DFT results

- H3OI (R3m): HSE06+BSE binding energy of the first direct exciton 0.584 eV, photon energy of the first optically allowed exciton resonance 4.388 eV, refractive index at λ = 589 nm from the Bethe–Salpeter equation 1.910